Simulation summary

| Compound | Space group | Method | Remark | Result |
|---|---|---|---|---|
| La2Pd4Sn3Si | P-4m2 | HISS | - | unit-cell volume 215.0 Å³; number of atoms in the cell 10; volume per atom 21.50 Å³ |
| Ga2Al3As3Sb2 | I-4m2 | PET-MAD-S 1.6 (machine-learned potential) | - | unit-cell volume (20 atoms) 508.5 Å³; volume per atom 25.43 Å³ |
| Ga2PN | P-4m2 | r2SCAN meta-GGA | - | unit-cell volume 61.79 Å³; number of formula units Z 1 |
| Sc6CuAuIn4 | I4/mmm | HSE12 | - | unit-cell volume 506.6 Å³; number of atoms in the cell 24 |
| ZrAgAl | Pnma | r2SCAN meta-GGA | - | unit-cell volume (Z = 4) 222.7 Å³; volume per atom 18.56 Å³ |
| Ca3PbSe4 | Pmmm | DFT (PBEsol) | - | unit-cell volume 209.9 Å³; number of formula units Z 1; volume per atom 26.24 Å³ |
| Ti5In2C3 | R-3m | r2SCAN meta-GGA | - | unit-cell volume (hexagonal axes) 420.9 Å³; number of formula units Z 3; volume per atom 14.03 Å³ |
| LaTiPd2 | P4/mmm | MACE-MPA-0 (machine-learned potential) | - | unit-cell volume 78.86 Å³; number of formula units Z 1 |
| Hf12Sn3IrO32 | C2 | r2SCAN meta-GGA | - | unit-cell volume 1163 Å³; number of atoms in the cell 96 |
| Sn4GeS6 | Cc | r2SCAN+rVV10 | - | unit-cell volume 1227 Å³; number of atoms in the cell 44 |
| BaCu2Sn2 | I4/mmm | r2SCAN meta-GGA | - | unit-cell volume 239.4 Å³; number of atoms in the cell 10 |
| CoNi3 | R-3m | HSE06 hybrid DFT | doubtful: the cells may be in different spin or electronic states, so their differences needn't come from the stated change | unit-cell volume (hexagonal axes) 134.3 Å³; number of atoms in the cell 12 |